DFT results

Formula, Space group, Theory, Result
Cu2Mn(PO4)2, "P1, no. 1", r2SCAN+U, electron density of states mass 26 m_e; effective density of conduction states at 300 K 3.4e+21 per cm³; distance to the next conduction band of its spin 0.23 eV; hole mass 15 m_e; hole density of states mass 15 m_e; effective density of valence states at 300 K 1.4e+21 per cm³
ZnNiCr4S8, "F-43m, no. 216", r2SCAN meta-GGA, electron density of states mass 4.6 m_e; effective density of conduction states at 300 K 2.5e+20 per cm³; distance to the next conduction band of its spin 0.05 eV; distance to the conduction bottom of the other spin 0.38 eV; hole mass 1.4 m_e; hole density of states mass 1.6 m_e